Simulation summary

orthorhombic W3Ti in Pmm2, no. 25
functional: DFT (PBEsol)
volume of the conventional unit cell (8 atoms): 126.9 Å³

rhombohedral CsRb2UF6 in R3, no. 146
functional: r2SCAN+U
volume of the conventional unit cell (hexagonal axes, Z = 3): 729.0 Å³
volume per atom: 24.30 Å³

monoclinic CHN5O3 in Cc, no. 9
functional: HSE06+D3
volume of the conventional unit cell (Z = 4): 454.0 Å³

tetragonal W7Mn2Pt3 in P4/mmm, no. 123
functional: DFT (r2SCAN)
volume of the conventional unit cell (12 atoms): 186.2 Å³

hexagonal PrMnCo4 in P63/mmc, no. 194
functional: DFT (r2SCAN)
volume of the conventional unit cell: 179.6 Å³
number of atoms in the cell: 12
volume per atom: 14.97 Å³

monoclinic In2B3As2Sb3 in Cm, no. 8
functional: DFT (PBEsol)
volume of the conventional unit cell: 406.8 Å³
number of formula units Z: 2

Ag7Zn2Al3 in P2/m
functional: DFT (r2SCAN)
volume of the conventional unit cell: 199.1 Å³
number of atoms in the cell: 12
volume per atom: 16.59 Å³

YTh5N4 in P-3m1
functional: DFT (r2SCAN)
volume of the conventional unit cell: 209.2 Å³
number of atoms in the cell: 10
volume per atom: 20.92 Å³

C15b HfNi5
functional: DFT (r2SCAN)
volume of the conventional unit cell (Z = 4): 289.9 Å³

NaO in P63/mmc
functional: mBEEF
volume of the conventional unit cell (8 atoms): 97.87 Å³
volume per atom: 12.23 Å³

hexagonal Lu2CS in P63/mmc, no. 194
functional: DFT (PBEsol)
volume of the conventional unit cell (Z = 2): 135.6 Å³

tetragonal Co4CuAl3 in P4mm, no. 99
functional: DFT (r2SCAN)
volume of the conventional unit cell (Z = 1): 96.34 Å³

delafossite AgScO2
functional: DFT (r2SCAN)
volume of the conventional unit cell (hexagonal axes): 165.4 Å³
number of formula units Z: 3

C4H4I2HgN2 in C2/c
functional: rVV10
volume of the conventional unit cell: 869.6 Å³
number of formula units Z: 4

monoclinic Na2LaYS4 in P2/m, no. 10
functional: DFT (r2SCAN)
volume of the conventional unit cell (Z = 1): 192.0 Å³
volume per atom: 24.00 Å³

rhombohedral BiRuO3 in R3c, no. 161
functional: vdW-DF-C09
volume of the conventional unit cell (hexagonal axes, 30 atoms): 360.3 Å³
volume per atom: 12.01 Å³

hexagonal NbSe in P63/mmc, no. 194
functional: vdW-DF3-opt1
volume of the conventional unit cell: 70.17 Å³
number of formula units Z: 2
volume per atom: 17.54 Å³

monoclinic LiYH4 in P2/c, no. 13
functional: DFT (r2SCAN)
volume of the conventional unit cell: 129.8 Å³
number of formula units Z: 2
volume per atom: 10.82 Å³

chalcopyrite LiGaSe2
functional: hybrid DFT (HSE06)
volume of the conventional unit cell: 374.1 Å³
number of atoms in the cell: 16
volume per atom: 23.38 Å³

orthorhombic ZnPtV2O8 in Pmma, no. 51
functional: DFT (r2SCAN)
volume of the conventional unit cell: 293.3 Å³
number of formula units Z: 2

tetragonal MnMoO4 in P-421m, no. 113
functional: r2SCAN+U
volume of the conventional unit cell: 130.2 Å³
number of atoms in the cell: 12

monoclinic CrSnS3 in P21/m, no. 11
functional: r2SCAN+rVV10
volume of the conventional unit cell (10 atoms): 203.8 Å³
volume per atom: 20.38 Å³

Li2ClF in P4/mmm
functional: PET-MAD-S 1.6 (machine-learned potential)
volume of the conventional unit cell: 51.50 Å³
number of formula units Z: 1

tetragonal NbCuSiSb in P4mm, no. 99
functional: r2SCAN+rVV10
volume of the conventional unit cell (Z = 20): 1316 Å³

calciotantite (CaTa4O11)
functional: vdW-DF-cx
volume of the conventional unit cell (32 atoms): 411.5 Å³

VIrSi in F-43m
functional: DFT (r2SCAN)
volume of the conventional unit cell (12 atoms): 186.8 Å³
volume per atom: 15.57 Å³

orthorhombic AgInSe2 in Pmc21, no. 26
functional: r2SCAN+rVV10
volume of the conventional unit cell: 220.3 Å³
number of atoms in the cell: 8
volume per atom: 27.54 Å³

trigonal Pd3TeS3Se2 in P3m1, no. 156
functional: r2SCAN+rVV10+SOC
volume of the conventional unit cell: 172.1 Å³
number of atoms in the cell: 9

Ba2TeSeO6 in Pm
functional: DFT (PBEsol)
volume of the conventional unit cell (10 atoms): 176.0 Å³
volume per atom: 17.60 Å³

cubic Li2MnSb in Fm-3m, no. 225
functional: DFT (PBE)
volume of the conventional unit cell (16 atoms): 272.5 Å³

rhombohedral SbSi2As9Te3Se3 in R3, no. 146
functional: DFT (r2SCAN)
volume of the conventional unit cell (hexagonal axes, 54 atoms): 1688 Å³
volume per atom: 31.25 Å³

monoclinic RbAg2AuS2 in C2/m, no. 12
functional: r2SCAN+rVV10
volume of the conventional unit cell: 317.5 Å³
number of atoms in the cell: 12